{"compound": "NiAl3Ge3", "space_group": "No. 166", "method": "DFT (r2SCAN)", "formation energy from the elements [eV per atom]": -0.2}
{"compound": "Cs3YbBr6", "space_group": "No. 84", "method": "r2SCAN+rVV10", "formation energy from the elements [eV per atom]": -2.1}
{"compound": "CaAuO2", "space_group": "No. 65", "method": "DFT (r2SCAN)", "formation energy from the elements [eV per atom]": -1.7}
{"compound": "Cd3(CO3)2", "space_group": "R-3c", "method": "DFT (r2SCAN)", "formation energy from the elements [eV per atom]": -1.2}